First-principles data

[r²SCAN with HSE06 band edges] B2O5Pb2 (P1), lead interstitial, under the most favorable growth conditions for the defect (remark: further charges may be stable): formation energy with Fermi level in mid gap = 1.35 eV
[r²SCAN with HSE06 band edges] Dy2OS2 (P21/c), fluorine-for-sulfur substitution, Wyckoff 4e, fractional coordinates (0.18, 0.63, 0.58), defect formation energy minimized over allowed chemical potentials: formation energy with Fermi level in mid gap = 0.22 eV
[r²SCAN+rVV10 with HSE06 band edges] OTeZr (P4/nmm), hydrogen interstitial, under the most favorable growth conditions for the defect: formation energy with Fermi level in mid gap = 1.30 eV
[r²SCAN with HSE06 band edges] HoTaO4 (C2/c), Tb on Ho's site, in the growth that favours it most: formation energy with Fermi level in mid gap = -0.03 eV